| Crystal | Space group | Theory | Permittivity at 633 nm (ε1) | Permittivity at 633 nm (ε2) |
|---|---|---|---|---|
| Ca2Rh2As | C2/c | DFT (r2SCAN) | -0.89 | 17 |